Formula; Symmetry; Method; Result
NaCl-type ytterbium phosphide; -; DFT-r2SCAN; "conventional cell volume 176.3 Å³; number of formula units Z 4"
InC; Fm3̄m; DFT-PBEsol; volume of the unit cell (8 atoms) 107.6 Å³